First-principles data

Mn3N2, (101) thin film, approx. thickness 11 Å, Cd instead of the outermost Mn; HSE03; total magnetic moment per atom 1.56 μ_B/atom